Sr2PdSi3 (strontium palladium silicide) [P6/mmm, #191] by DFT (r2SCAN) → cell volume 276.6 Å³, number of atoms in the cell 12
BiSbTe3 [Cm, #8] by PBE+D3 → volume of the unit cell (20 atoms) 677.6 Å³, volume per atom 33.88 Å³
Y8NTe4S3 [R-3m, #166] by DFT (r2SCAN) → cell volume (hexagonal axes) 1159 Å³, number of atoms in the cell 48, volume per atom 24.14 Å³
intermetallic LiHf5 [P-62m, #189] by DFT-PBE → cell volume (Z = 1) 131.0 Å³, volume per atom 21.84 Å³
V4Au2CN [P-3m1] by DFT-PBEsol → unit cell volume 96.15 Å³, number of formula units Z 1
Y2Sc2C (yttrium scandium carbide) [P-3m1, #164] by DFT (r2SCAN) → unit cell volume 118.6 Å³, number of formula units Z 1
rhombohedral V2O3 by DFT (r2SCAN) → volume of the unit cell (hexagonal axes, 30 atoms) 300.1 Å³
HfPtGe (hafnium platinum germanide) [P-62m, #189] by SCAN → unit cell volume (Z = 3) 147.8 Å³
CaBe2Ge2-type YIr2Si2 by DFT (r2SCAN) → unit-cell volume 166.2 Å³, number of atoms in the cell 10, volume per atom 16.62 Å³
NaAlSi3 (sodium aluminum silicide) [P3m1, #156] by r2SCAN+rVV10 → unit-cell volume 103.0 Å³, number of formula units Z 1, volume per atom 20.61 Å³
wurtzite BP [P6_3mc, #186] by revPBE+D3(BJ) → unit cell volume (Z = 2) 45.18 Å³, volume per atom 11.30 Å³
Nb2Co5NiAl4 [I4/mmm] by hybrid DFT (HSE06) → volume of the conventional unit cell (24 atoms) 288.9 Å³